- Ti<sub>4</sub>C<sub>2</sub>As (space group Cmcm): DFT (r2SCAN) spectral reflectance R(λ) at 450 nm 45 %, spectral reflectance R(λ) at 550 nm 45 %, spectral reflectance R(λ) at 633 nm 44 %, spectral reflectance R(λ) at 650 nm 45 %
- Np<sub>2</sub>CeCs<sub>2</sub>Se<sub>6</sub> (space group C2/m): r2SCAN+rVV10 heat of formation -1.83 eV atom⁻¹
- SrAg2CuF6 (space group P21/c): DFT (r2SCAN) average volume per atom 14.7 Å³ per atom
- Ga<sub>4</sub>MgYb (space group P-6m2): DFT (r2SCAN) bare conduction-electron plasma energy E<sub>p</sub> 3.11 eV, lowest principal unscreened plasma frequency 2.15 eV, first (lowest) plasmon energy 13.88 eV, total solar absorptance of an opaque surface 40 %, T<sub>vis</sub> of a 10 nm film 10 %, bandwidth of hyperbolic dispersion 0.00 eV
- V<sub>2</sub>FeS<sub>4</sub> (space group C2/m): hybrid DFT (HSE06) calculated E<sub>g</sub> 1.16 eV
- RuY<sub>2</sub>F<sub>2</sub> (space group I4/mmm): hybrid DFT (HSE06) calculated E<sub>g</sub> 0.00 eV
- Ru<sub>3</sub>ZrBa<sub>4</sub>O<sub>12</sub> (space group R-3m): r2SCAN + SOC anisotropy constant K -6.02 MJ/m³, magnetic anisotropy energy (MAE) -5.3 meV per magnetic atom
- GaNi<sub>2</sub>Pd (space group P4/mmm), -1.6% biaxial strain in the (110) plane: DFT (r2SCAN) frequency of the lowest Γ-point optical mode (negative values denote imaginary frequencies) 133.4 cm^-1